- Li2CoF4 (lithium cobalt fluoride) [No. 12]: PBE+U unit cell volume (14 atoms) 168.0 Å³
- Mg2LaTaO6 (magnesium lanthanum tantalum oxide) [No. 12]: MACE-MPA-0 (machine-learned potential) unit cell volume 277.3 Å³, number of atoms in the cell 20
- In5AlN6 (indium aluminum nitride) [No. 8]: PET-OMAD-S (machine-learned potential) unit cell volume (Z = 2) 350.1 Å³, volume per atom 14.59 Å³
- TiCoCu intermetallic [No. 74]: PET-OMat-S (machine-learned potential) unit cell volume 154.4 Å³, number of atoms in the cell 12
- Ti3VCrN5 (titanium vanadium chromium nitride) [No. 160]: r²SCAN (remark: doubtful) unit cell volume (hexagonal axes, Z = 3) 277.9 Å³, volume per atom 9.263 Å³
- Sb4Ga3As7 [No. 160]: GGA-PBE unit cell volume (hexagonal axes, Z = 3) 1269 Å³
- ZnSnBiSb (zinc tin bismuth antimonide) [No. 160]: r2SCAN+rVV10 unit cell volume (hexagonal axes) 389.9 Å³, number of formula units Z 3, volume per atom 32.49 Å³
- KBiSeTe [No. 160]: GGA-PBEsol unit cell volume (hexagonal axes, 12 atoms) 394.0 Å³, volume per atom 32.83 Å³
- diamond-cubic Ge [Fd-3m]: GFN1-xTB (tight binding) unit cell volume 195.1 Å³, number of atoms in the cell 8
- AlTaNi2 intermetallic [No. 123]: mBEEF unit cell volume 50.40 Å³, number of atoms in the cell 4
- FeRh intermetallic [No. 166]: r²SCAN unit cell volume (hexagonal axes) 78.48 Å³, number of atoms in the cell 6
- K2CaZrTe4 (potassium calcium zirconium telluride) [No. 10]: r2SCAN+rVV10 unit cell volume (8 atoms) 271.3 Å³
- Ba2ZrPbO6 (barium zirconium lead oxide) [No. 123]: GGA-PBEsol unit cell volume 150.8 Å³, number of formula units Z 1
- AgPd2Sn [P4/mmm]: r²SCAN unit cell volume (4 atoms) 67.53 Å³
- YAl3C3 (yttrium aluminum carbide) [No. 62]: r2SCAN+rVV10 unit cell volume 348.9 Å³, number of atoms in the cell 28
- HfTa2NbC4 (hafnium tantalum niobium carbide) [No. 25]: PET-OMAD-S (machine-learned potential) unit cell volume (8 atoms) 89.91 Å³, volume per atom 11.24 Å³